Calculated properties

When Zr<sub>4</sub>O [R-3m] is calculated with r2SCAN meta-GGA, the unit-cell volume (hexagonal axes, 45 atoms) is 909.0 Å³.
We ran r²SCAN+rVV10 on AlSiSe<sub>3</sub> [R-3] and found that its unit-cell volume (hexagonal axes) is 678.3 Å³ and its number of atoms in the cell is 30.
When ZnCuMn4O8 [F-43m] is calculated with DFT (PBEsol), the unit-cell volume is 539.5 Å³ and the number of formula units Z is 4.
We ran DFT (PBEsol) on B<sub>3</sub>PAsSb [Imm2] and found that its unit-cell volume (Z = 2) is 170.7 Å³.
When K<sub>2</sub>AlF<sub>6</sub> [P-3m1] is calculated with WC, the unit-cell volume (Z = 1) is 121.4 Å³ and the volume per atom is 13.49 Å³.
We ran PET-OMAD-S+D3(BJ) (machine-learned potential) on Al<sub>2</sub>B<sub>4</sub>N<sub>3</sub>P<sub>3</sub> [Amm2] and found that its unit-cell volume is 299.1 Å³ and its number of formula units Z is 2.
When NiCu [Pm-3m] is calculated with MEAM (force field), the unit-cell volume is 22.67 Å³, the number of formula units Z is 1 and the volume per atom is 11.34 Å³.
When Sc<sub>2</sub>AgIn [Fm-3m] is calculated with HISS, the unit-cell volume is 342.2 Å³, the number of atoms in the cell is 16 and the volume per atom is 21.39 Å³.
When Ag2In4AsPTe4 [C222] is calculated with BEEF-vdW, the unit-cell volume is 801.4 Å³ and the number of formula units Z is 2.
When Lu<sub>2</sub>YN<sub>3</sub> [Immm] is calculated with r2SCAN meta-GGA, the unit-cell volume is 165.0 Å³, the number of atoms in the cell is 12 and the volume per atom is 13.75 Å³.
When AlB2-type MnB<sub>2</sub> is calculated with DFT-LDA (remark: not the ground state), the unit-cell volume (Z = 1) is 21.47 Å³.
When In<sub>2</sub>Ga<sub>2</sub>P<sub>3</sub>Sb [P3m1] is calculated with rev-vdW-DF2, the unit-cell volume is 203.1 Å³ and the number of formula units Z is 1.
When SbCrF6 [R-3] is calculated with r²SCAN50, the unit-cell volume (hexagonal axes) is 369.4 Å³ and the number of atoms in the cell is 24.
We ran RPBE on L10 NiFe [P4/mmm] and found that its unit-cell volume (Z = 1) is 23.38 Å³.
When Ni<sub>2</sub>Be<sub>3</sub>Si [R-3m] is calculated with r2SCAN meta-GGA, the unit-cell volume (hexagonal axes, 36 atoms) is 344.9 Å³.
When LaAg<sub>3</sub>In<sub>2</sub> [Cmmm] is calculated with AM05, the unit-cell volume (12 atoms) is 263.5 Å³.
When Sn<sub>2</sub>PbSi [R3m] is calculated with r2SCAN meta-GGA, the unit-cell volume (hexagonal axes, 12 atoms) is 392.2 Å³.
When PbTiF<sub>6</sub> [R-3m] is calculated with r2SCAN meta-GGA, the unit-cell volume (hexagonal axes) is 317.5 Å³, the number of atoms in the cell is 24 and the volume per atom is 13.23 Å³.
We ran r²SCAN+U on Na<sub>5</sub>CeO<sub>4</sub> [C2/m] and found that its unit-cell volume is 341.0 Å³ and its number of formula units Z is 2.
When ordered Cd<sub>0.5</sub>Zn<sub>0.5</sub>Se [P3m1] is calculated with PBEsol+D3, the unit-cell volume is 301.1 Å³ and the number of atoms in the cell is 12.
We ran r2SCAN meta-GGA on Tm<sub>5</sub>S<sub>7</sub> [C2/m] and found that its unit-cell volume is 521.3 Å³, its number of atoms in the cell is 24 and its volume per atom is 21.72 Å³.
When WVSTe<sub>3</sub> [P3m1] is calculated with rev-vdW-DF2, the unit-cell volume is 279.0 Å³ and the number of formula units Z is 2.
When ZnAlON [Pmc2<sub>1</sub>] is calculated with r²SCAN+rVV10, the unit-cell volume (8 atoms) is 87.60 Å³.
We ran r²SCAN+SOC on TiRhZn [C2/c] and found that its unit-cell volume is 173.0 Å³, its number of atoms in the cell is 12 and its volume per atom is 14.42 Å³.
When CuCAsS [R3m] is calculated with MS2, the unit-cell volume (hexagonal axes) is 246.5 Å³ and the number of formula units Z is 3.
We ran DFT (PBE) on Mg<sub>4</sub>MnO<sub>5</sub> [R-3m] and found that its unit-cell volume (hexagonal axes) is 297.5 Å³ and its number of atoms in the cell is 30.
When HfTa<sub>2</sub>Si<sub>2</sub>C<sub>5</sub> [R3m] is calculated with PET-OMAD-S (machine-learned potential), the unit-cell volume (hexagonal axes) is 386.5 Å³ and the number of atoms in the cell is 30.
When BeMgCd2Te4 [P-42m] is calculated with MACE-MPA-0 (machine-learned potential), the unit-cell volume is 258.4 Å³ and the number of atoms in the cell is 8.
When TaNb<sub>2</sub>Cu<sub>2</sub>Al<sub>7</sub> [Cm] is calculated with SevenNet-0 (machine-learned potential), the unit-cell volume (24 atoms) is 372.2 Å³ and the volume per atom is 15.51 Å³.
When La<sub>4</sub>Zn<sub>3</sub> [R-3] is calculated with HISS, the unit-cell volume (hexagonal axes, 42 atoms) is 1190 Å³.
When TiGa [P4/mmm] is calculated with PET-OMAD-S (machine-learned potential), the unit-cell volume is 98.65 Å³, the number of atoms in the cell is 6 and the volume per atom is 16.44 Å³.
When TiTa2Nb3C3 [R3] is calculated with HSE12, the unit-cell volume (hexagonal axes, 27 atoms) is 368.1 Å³ and the volume per atom is 13.63 Å³.